Simulation summary

LiCuTe [P63mc, hexagonal]; r2SCAN+rVV10; cell volume V 111.1 Å³; number of atoms in the cell 6; volume per atom 18.51 Å³
ZrTaFeAl3 [R3m, rhombohedral]; EAM (force field) (remark: doubtful: it relaxed to a cell whose proportions differ from the given one's by over 8%); cell volume V (hexagonal axes) 296.7 Å³; number of atoms in the cell 18
pyrite-type GeN2 [Pa-3, cubic]; r2SCAN+rVV10; cell volume V 101.8 Å³; number of atoms in the cell 12
FrMgF3 [Pm-3m, cubic]; r2SCAN meta-GGA; cell volume V 77.40 Å³; number of atoms in the cell 5
IrPtGeSi [Pmn21, orthorhombic]; r2SCAN meta-GGA; cell volume V 122.0 Å³; number of formula units Z 2; volume per atom 15.26 Å³
Pt3S5O [R3, rhombohedral]; HSE06+D3(BJ); cell volume V (hexagonal axes, Z = 3) 437.6 Å³; volume per atom 16.21 Å³
TaNbAu2 [P4/mmm, tetragonal]; TPSS; cell volume V 69.34 Å³; number of formula units Z 1; volume per atom 17.33 Å³
MgTa5O12 [C2, monoclinic]; DFT (PBEsol); cell volume V (Z = 2) 471.3 Å³
Na2FeInO4 [P2/m]; r2SCAN+U; cell volume V (Z = 1) 92.16 Å³; volume per atom 11.52 Å³
ScAlN2 [P4/mmm, tetragonal]; PET-MAD-S 1.6+D3(BJ) (machine-learned potential); cell volume V (4 atoms) 39.33 Å³; volume per atom 9.832 Å³
HgBe3S2Se2 [Cmm2, orthorhombic]; r2SCAN-L; cell volume V (16 atoms) 297.0 Å³; volume per atom 18.57 Å³
Mg2MnGaN4 [Pmn21]; PET-OMat-S (machine-learned potential); cell volume V (Z = 2) 192.2 Å³
Cs3Ag2Cl2F5 [I4/mmm, tetragonal]; r2SCAN meta-GGA; cell volume V 535.0 Å³; number of formula units Z 2
WMoTe3Se [Pm, monoclinic]; HSE06 hybrid DFT; cell volume V 160.6 Å³; number of atoms in the cell 6; volume per atom 26.76 Å³
YIn2GaN4 [P3m1, trigonal]; MS0; cell volume V 122.0 Å³; number of atoms in the cell 8
Pt2Pd3 [I4/mmm, tetragonal]; r2SCAN meta-GGA; cell volume V 150.2 Å³; number of atoms in the cell 10
Ga2Ge3Se [I-4m2]; r2SCAN+rVV10; cell volume V (Z = 2) 279.0 Å³; volume per atom 23.25 Å³
Ni3PdSiGe3 [Pm, monoclinic]; PET-OMat-S (machine-learned potential); cell volume V (Z = 2) 224.6 Å³; volume per atom 14.04 Å³
cubic tungsten(VI) oxide; LAK; cell volume V 55.63 Å³; number of formula units Z 1
CaRuRhP2 [I-4m2, tetragonal]; DFT (PBEsol); cell volume V (Z = 2) 154.4 Å³
Hf7TiO16 [P-42m]; r2SCAN meta-GGA; cell volume V 262.8 Å³; number of atoms in the cell 24
CaUTaO6 [P-31c]; r2SCAN+U; cell volume V 257.9 Å³; number of atoms in the cell 18
GaBiTeSe [Cm, monoclinic]; DFT-LDA; cell volume V (Z = 6) 644.7 Å³; volume per atom 26.86 Å³
GaInS2 [R-3m, rhombohedral]; PET-MAD-S 1.6 (machine-learned potential); cell volume V (hexagonal axes) 248.2 Å³; number of atoms in the cell 12